First-principles data

| formula | symmetry | functional | remark | result |
|---|---|---|---|---|
| MgMnO2 | I41/amd | r2SCAN+U | - | magnetic moment 0.00 μB per formula unit |
| Mn2Fe5Pt intermetallic | Amm2 | PBE | another spin order may be lower | net magnetisation per formula unit 15.26 Bohr magnetons |
| U2Mo intermetallic | P6/mmm | r2SCAN | - | magnetic moment 0.00 μB/formula unit |
| NiFe | R-3m | LDA | - | total magnetic moment 2.88 μB/formula unit |
| Zn4OS3 | P-43m | HSE06 | - | total magnetic moment per formula unit 0.00 μB |
| CuNi2O3 (copper nickel oxide) | C2/m | HSE06 | - | magnetic moment 0.00 μB/formula unit |
| W2AlSi3 (tungsten aluminum silicide) | P4mm | r2SCAN+rVV10 | - | total spin moment per formula unit 0.00 μB |
| YPd4As2 (yttrium palladium arsenide) | P4_2/mnm | r2SCAN | - | magnetic moment 0.00 μB/formula unit |
| K2Pd3Se4 | Fmmm | r2SCAN | - | net magnetisation per formula unit 0.00 Bohr magnetons |
| NiN2O6 | Pa-3 | PBEsol | - | magnetic moment 2.00 μB/formula unit |
| YB3F12 | P6_3/m | r2SCAN | - | net magnetisation per formula unit 0.00 Bohr magnetons |
| InWO (indium tungsten oxide) | P-3 | r2SCAN | - | total spin moment 0.00 μB per formula unit |
| Ra2Pt2Ag intermetallic | Immm | PBEsol | - | total magnetic moment 0.00 μB per formula unit |
| LaNbSi (lanthanum niobium silicide) | P4/nmm | rev-vdW-DF2 | - | net magnetisation per formula unit 0.00 Bohr magnetons |
| LuH | R-3m | PBEsol | - | net moment 0.00 μB/formula unit |
| NiAsO3 | R3 | r2SCAN+U | - | magnetic moment per formula unit 0.00 μB |
| SrZnSb2 (strontium zinc antimonide) | P4/nmm | r2SCAN+rVV10 | - | total magnetic moment 0.00 μB per formula unit |
| KPd2Se3 | R-3m | r2SCAN | - | total spin moment 0.00 μB per formula unit |
| Sc5Pb3C (scandium lead carbide) | P6_3/mcm | PBE | - | total magnetic moment per formula unit 0.00 μB |
| In2SeS | R-3m | r2SCAN | - | total spin moment 0.00 μB per formula unit |
| sodium hexafluoroiridate(IV) (Na2IrF6) | P-31m | r2SCAN | other calculations of this phase find no net moment | total magnetic moment per formula unit 1.00 μB |
| HgAlCrF5 (mercury aluminum chromium fluoride) | Imma | r2SCAN+U | - | total magnetic moment 0.00 μB per formula unit |
| MnNi6Cu intermetallic | P4/mmm | PBEsol+SOC | another spin order may be lower | net moment 6.25 μB/formula unit |
| V2TiWS8 (vanadium titanium tungsten sulfide) | Pmm2 | v2-sregTM | another spin order may be lower | magnetic moment per formula unit 1.39 μB |